Calculated properties

Formula; Space group; Case; Method; Remark; Result
Th3PN6; Cmc21; -; r2SCAN meta-GGA; -; volume 15.1 A^3/atom
intermetallic LaAu2; P6/mmm, #191; (10-11) surface; RPBE; -; ΔE_N (RPBE) -0.17 eV
Mg13Se7S6; R-3m; -; r2SCAN meta-GGA; -; "shear modulus G 51 GPa; elastic modulus 123 GPa"
tetragonal molybdenum digermanide; -; +1.6% [001] uniaxial strain; r2SCAN+D3(BJ); -; "average DOS within approximately ±0.2 eV of the Fermi level 0.185 states/eV per atom; average Fermi velocity 4.221 10⁵ m/s; strain-induced change in total energy 4.106 meV atom⁻¹; stress along the uniaxial loading direction (positive for tension) 5.334 GPa"
intermetallic BaMg2Ga6; Immm, #71; -; r2SCAN meta-GGA; -; bulk modulus B 48 GPa
CaY3Cu4; R-3m; -; r2SCAN meta-GGA; -; enthalpy of formation -0.16 eV/atom
zirconium cobalt iridium silicide Zr2CoIr3Si4; P-4m2, #115; -; r2SCAN meta-GGA; -; "shortest Ir–Si bond length 2.34 angstrom; shortest Co–Si bond length 2.35 angstrom; shortest Zr–Si bond length 2.92 angstrom"
ordered Cs0.5Li0.5AcO2; Cmcm, #63; -; r2SCAN meta-GGA; -; volume 19.4 A^3/atom
TaTe4I; P-1, #2; -; HSE06 hybrid DFT; -; calculated minimum direct band gap 0.68 eV
intermetallic Ca6NiIn; P21/m, #11; -; r2SCAN meta-GGA; -; "largest atom-resolved magnetic moment 0.20 Bohr magnetons; saturation magnetic polarisation J_s 0.00 T; unsigned degree of spin polarisation at E_F 0.00 %; energy of the lowest non-ferromagnetic order relative to the ferromagnetic state -35.9 meV per magnetic atom"
La5Pd2O12; C2/m; -; r2SCAN meta-GGA; -; "Fermi-level DOS projected onto La 5d orbitals (per eV per La atom) 0.038; Fermi-level DOS projected onto La 4f orbitals (per eV per La atom) 0.021; Fermi-level DOS projected onto Pd 4d orbitals (per eV per Pd atom) 0.89; Fermi-level DOS projected onto O 2p orbitals (per eV per O atom) 0.41"
Cu2InGaTe2Se2; C2; Sb on Te's site; the study of a defect (r2SCAN+rVV10, against HSE06's band edges); -; E_form (mid-gap Fermi level, growth conditions favoring the defect) 0.70 eV
La6Co2Sb; Immm; -; r2SCAN meta-GGA; -; D(E_F) 0.83 per eV per atom
TiCo2P2; P-3m1; -; HSE06 hybrid DFT; -; volume 12.5 A^3/atom
intermetallic MgCu2Zn6; Immm, #71; -; r2SCAN meta-GGA; -; resistivity × MFP, worst axis 10.4 ×10⁻¹⁶ Ω m²
Rb3TlF6; I4/mmm; -; r2SCAN shifted to the HSE06 gap; -; "refractive index in the long-wavelength limit 1.44; high-frequency dielectric constant ε_∞ 2.07; n(589 nm) 1.45; birefringence Δn at long wavelengths 0.006; birefringence Δn at 589 nm 0.008; ν_d 55"
intermetallic LaCuGaAl; R3m, #160; -; r2SCAN meta-GGA; -; calculated E_gap 0.00 eV
α-Al(100)/β-BaCu4S3(010) Schottky contact, lattice match 2; -; -; r2SCAN+rVV10 with HSE06 band edges; this method failed a lab check: a barrier's change between two metals on one substrate; "Φ_Bn 0.293 eV; Φ_Bp 0.573 eV"
amorphous N-Si (42.9 at.% Si, balance N); -; point defect Ni_i, site-to-site average; HSE06 hybrid DFT; "this method failed its lab check in oxides; a learned potential made the glass"; "E(2+/1+) - E_VBM 0.94 eV; E_CBM - E(2+/1+) 3.27 eV; E(1+/0) - E_VBM 2.51 eV; E_CBM - E(1+/0) 1.70 eV"
PtNi3O6; R3; +3% biaxial strain in the (0001) plane, other dimensions held; r2SCAN meta-GGA; -; magnetic moment 0.00 Bohr magnetons per atom
interface of In0.8125Al0.1875Sb with In0.625Al0.375Sb on In0.8125Al0.1875Sb(001); -; -; HSE06 + spin-orbit coupling; -; "conduction band offset (In0.625Al0.375Sb relative to In0.8125Al0.1875Sb) 0.186 eV; valence band offset (In0.8125Al0.1875Sb relative to In0.625Al0.375Sb) 0.035 eV; calculated E_g(In0.8125Al0.1875Sb) 0.423 eV; calculated E_g(In0.625Al0.375Sb) 0.644 eV"
intermetallic Hf3Pd4; R-3, #148; -; r2SCAN meta-GGA; -; bulk modulus B 170 GPa
scandium iridium bromide Sc12Ir3Br16; P-1, #2; -; r2SCAN+rVV10; -; "mean net atomic charge of Sc from Bader analysis 1.66 e; mean net atomic charge of Ir from Bader analysis -2.76 e; mean net atomic charge of Br from Bader analysis -0.73 e"
intermetallic Sc4AgAl3; Pmmm, #47; point defect La_Sc (next to 8 Al), site fraction 1/16; r2SCAN+SOC; doubtful: it includes the strain energy of another functional's geometry; substitution energy 0.84 eV